corundum-type V2O3 (space group R-3c, rhombohedral)
functional: HSE06
unit cell volume (hexagonal axes): 301.8 Å³
number of formula units Z: 6

FrKSe5 (francium potassium selenide) (space group Cm, monoclinic)
functional: r2SCAN+rVV10
unit cell volume: 450.8 Å³
number of atoms in the cell: 14

Hf2VSb3 (hafnium vanadium antimonide) (space group Cmcm, orthorhombic)
functional: PBE
unit cell volume: 515.0 Å³
number of atoms in the cell: 24

Sn2CGe (space group Fmm2)
functional: r2SCAN
unit cell volume: 403.3 Å³
number of formula units Z: 4

Cr3F8 (chromium fluoride) (space group P-1, triclinic)
functional: HSE06
unit cell volume (Z = 1): 160.9 Å³

HfW2Mn9 (space group R-3m)
functional: r2SCAN
unit cell volume (hexagonal axes): 494.6 Å³
number of formula units Z: 3

MgCu7O8 (magnesium copper oxide) (space group Pm, monoclinic)
functional: MACE-MPA-0 (machine-learned potential)
unit cell volume: 186.7 Å³
number of atoms in the cell: 16

WMoSe2Te2 (space group P3m1, trigonal)
functional: PBE+rVV10L
unit cell volume: 137.9 Å³
number of formula units Z: 1

Sn3Se2S4 (space group P-1)
functional: MACE-MPA-0+D3(BJ) (machine-learned potential)
unit cell volume (9 atoms): 209.1 Å³

intermetallic MgHf5Ni6 (space group Immm, orthorhombic)
functional: PBEsol
unit cell volume: 368.2 Å³
number of formula units Z: 2

cubic ZnS
functional: CHGNet 0.3.0 (machine-learned potential)
unit cell volume: 161.7 Å³
number of atoms in the cell: 8

Al6N5P (space group P3m1, trigonal)
functional: PBEsol
unit cell volume: 141.0 Å³
number of formula units Z: 1

In4Se3 (indium selenide) (space group Pnnm, orthorhombic)
functional: r2SCANh
unit cell volume (28 atoms): 802.5 Å³

Co2C (space group Pnnm)
functional: HISS
unit cell volume: 50.86 Å³
number of formula units Z: 2

intermetallic BaCu2Al (space group R-3m, rhombohedral)
functional: r2SCAN
unit cell volume (hexagonal axes, Z = 3): 275.6 Å³
volume per atom: 22.97 Å³

Ti4GaGe (titanium gallium germanide) (space group P-6m2, hexagonal)
functional: revTPSS
unit cell volume (Z = 1): 92.82 Å³